DFT results

According to DFT (PBEsol), Cu1 O1 S1 Y1 in R-3m has an elastic Debye temperature θ_D of 429.6 K.
At the r2SCAN+rVV10 level, monolayer h-BN on Bi(0001) shows an unrelaxed interfacial cleavage energy of 0.224 J/m^2, an interlayer distance of 3.62 angstrom, a work function Φ of the contact of 4.073 eV and a vacuum level change (sheet-covered minus bare surface) of -0.250 eV.
According to HSE06 hybrid DFT, Ge1 O8 Si2 Sn1 in Pm (using the TiGeSi2O8 cell parameters) has a calculated smallest direct gap of 4.910 eV and a directionally averaged hole effective mass (harmonic mean) of 1.324 m0.
According to r2SCAN meta-GGA, Be1 O4 Zn3 in Pmn21 (for T = 300 K) has a κ_L of 19 W/mK, a lattice thermal conductivity without isotope scattering of 20 W/mK, a lattice thermal conductivity at a grain size of 100 nm of 8.8 W/mK, a lattice contribution to the thermal diffusivity of 6.5 mm²/s, an isochoric heat capacity per unit volume of 2.94 MJ/(m³ K) and a heat-capacity-weighted mean anharmonic linewidth relative to frequency (%) of 0.93.